Calculated properties

rock-salt HfC [Fm-3m, #225] | DFT-PBEsol | volume of the unit cell: 98.46 Å³ | number of formula units Z: 4
In2AsAlSb4 [Pm, #6] | DFT-r2SCAN | volume of the unit cell: 264.9 Å³ | number of formula units Z: 1
Ti3RuH8 [Pm-3m, #221] | DFT-r2SCAN | volume of the unit cell (Z = 1): 83.52 Å³ | volume per atom: 6.960 Å³
Ba3Zn2As2O2 [R-3m, #166] | DFT-r2SCAN | volume of the unit cell (hexagonal axes, 27 atoms): 614.0 Å³
Zr5TaSb2 [I4/mcm, #140] | DFT-r2SCAN | volume of the unit cell: 714.9 Å³ | number of formula units Z: 4
CeOCl [P4/nmm, #129] | DFT-PBE | volume of the unit cell: 114.9 Å³ | number of atoms in the cell: 6 | volume per atom: 19.15 Å³
Al2SiS [I-42d, #122] | DFT-r2SCAN | volume of the unit cell: 346.4 Å³ | number of formula units Z: 4
Au2MgSiS3Se [Cm, #8] | PET-MAD-S 1.6 (machine-learned potential) | volume of the unit cell (16 atoms): 354.6 Å³
GaAlAs2 [P3m1] | DFT (LDA) | volume of the unit cell: 89.07 Å³ | number of formula units Z: 1
CsLi2BaBr5 [P4/mmm, #123] | r2SCAN+rVV10 | volume of the unit cell (9 atoms): 278.6 Å³
Ag2GaFeTe4 [I-4, #82] | DFT (LDA) | volume of the unit cell: 438.0 Å³ | number of atoms in the cell: 16
ordered GaP0.25As0.75 [R3m, #160] | PET-OMat-S (machine-learned potential) | volume of the unit cell (hexagonal axes, 24 atoms): 553.3 Å³ | volume per atom: 23.05 Å³
Al3P2N [Cmc21, #36] | PET-OMAD-S (machine-learned potential) | volume of the unit cell: 391.4 Å³ | number of atoms in the cell: 24
GeSi2 [I-4m2] | GFN1-xTB (tight binding) | volume of the unit cell: 272.9 Å³ | number of formula units Z: 4
Au2PtIn [I4/mmm] | PET-MAD-S 1.6 (machine-learned potential) | volume of the unit cell: 141.6 Å³ | number of atoms in the cell: 8
SnO2 [I4/m, #87] | DFT-PBEsol | volume of the unit cell (24 atoms): 365.8 Å³
LaSb2O4Cl [P4/mmm] | SCAN+rVV10 | volume of the unit cell: 131.0 Å³ | number of formula units Z: 1 | volume per atom: 16.38 Å³
PbSb2O6 [P-31m, #162] | DFT-r2SCAN | volume of the unit cell: 132.5 Å³ | number of formula units Z: 1 | volume per atom: 14.72 Å³
Zr3TiO [Pm-3m, #221] | DFT-r2SCAN | volume of the unit cell (Z = 1): 89.70 Å³
Bi12Ta3ReO28 [P1, #1] | DFT-HSE06 | volume of the unit cell: 661.3 Å³ | number of atoms in the cell: 44
Hf3Zr2N4 [C2/m, #12] | DFT-PBEsol | volume of the unit cell (Z = 2): 231.3 Å³
LiMgAs [F-43m, #216] | DFT (LDA) | volume of the unit cell (12 atoms): 224.5 Å³ | volume per atom: 18.71 Å³
WMoS2Se2 [Pm, #6] | SevenNet-l3i5+D3(BJ) (machine-learned potential) | volume of the unit cell: 222.9 Å³ | number of formula units Z: 2
LaBiIn2O6 [Pmn21, #31] | DFT-PBEsol | volume of the unit cell (Z = 2): 276.0 Å³